Simulation summary

r2SCAN run on LiInN in P-6m2 finished: shear modulus = 53 GPa, Young's modulus = 131 GPa
r2SCAN run on Ce3FeInS7 in P63 finished: cohesive energy = 5.06 eV/atom, density = 4.88 g/cm³
B1WC run on TiSnS4 in I-4, in the HfSnS4 lattice finished: computed band gap = 1.98 eV
r²SCAN+U run on BiNi2InO6 in R3 finished: vibrational free energy (50 K) = 62 meV/atom, vibrational free energy (100 K) = 61 meV/atom, vibrational free energy (200 K) = 52 meV/atom, vibrational free energy (298 K) = 35 meV/atom, vibrational free energy (600 K) = -52 meV/atom, vibrational free energy (1000 K) = -224 meV/atom
r2SCAN run on Sr2MgAg3 in Cm finished: shear modulus = 15.3 GPa, Young's modulus = 40.5 GPa, Poisson ratio = 0.33, density = 5.43 g/cm³, hydrostatic bulk modulus = 38.9 GPa, universal anisotropy index = 0.77
HSE06 run on Na2AgScCl6 in R3 finished: computed band gap = 4.58 eV
r²SCAN+rVV10 run on PdSeS in P212121 finished: shear modulus = 24.2 GPa, Young's modulus = 62.5 GPa, Poisson ratio = 0.29, density = 5.86 g/cm³, hydrostatic bulk modulus = 33.9 GPa, universal anisotropy index = 11
r2SCAN run on FrK2PtO2 in Pnnm finished: electrons per atom (filled shells, K 3p) = 5.9, band centre from the valence band top (filled shells, K 3p) = -14.50 eV, electrons per atom (filled shells, Pt 5d) = 8.6, band centre from the valence band top (filled shells, Pt 5d) = -2.67 eV, electrons per atom (filled shells, O 2p) = 5.1, band centre from the valence band top (filled shells, O 2p) = -3.29 eV
HSE06 run on ThCr2Si2-type SrCo2Si2 finished: computed band gap = 0.00 eV
evGW0 from r²SCAN run on LiBe2AlS4 in Pc finished: least direct gap by evGW0 = 5.97 eV
r²SCAN+rVV10, averaged at 300 K run on Sr3PbS4 in I4/mmm finished: mean hole mass = 0.29 mₑ
PBEsol run on Hf2Co2In, (100) film, about 7 Å thick (on the ordered crystal's own axes), with Ir for the outermost Co finished: mean distance to the nearest neighbour = 2.600 Å, height between the outermost atoms = 5.657 Å, distance from a replaced site to the nearest atom of the rest of the film = 2.586 Å
r²SCAN with spin–orbit coupling run on Cu2CdGeTeSe3 in Cm finished: valence spin splitting = 17 meV, valence spin splitting coefficient α = 1.5 eV Å, conduction spin splitting = 11 meV, conduction spin splitting coefficient α = 1.4 eV Å
HSE06 run on thortveitite-type Tm2Si2O7, p-type transport finished: Seebeck coefficient at 900 K (doping 1e+18 per cm³) = 844 μV/K, Seebeck coefficient at 900 K (doping 1e+19 per cm³) = 646 μV/K, Seebeck coefficient at 900 K (doping 1e+20 per cm³) = 448 μV/K, Seebeck coefficient at 900 K (doping 1e+21 per cm³) = 253 μV/K
r2SCAN run on eta2-CuAl finished: plasma energy = 6.8 eV, root mean square Fermi speed = 1.12 ×10⁶ m/s, coupling weighted logarithmic mean phonon energy = 23 meV, coupling weighted root mean square phonon energy = 27 meV, lambda times mean square phonon energy = 150 meV², phonon energy below which half of lambda lies = 23 meV
r2SCAN run on Zr6Mn2Au in Immm finished: electrons per atom (filled shells, Zr 4d) = 3.1, band centre from the Fermi level (filled shells, Zr 4d) = -1.60 eV, electrons per atom (filled shells, Mn 3d) = 5.7, band centre from the Fermi level (filled shells, Mn 3d) = -2.50 eV, electrons per atom (filled shells, Au 5d) = 9.5, band centre from the Fermi level (filled shells, Au 5d) = -5.21 eV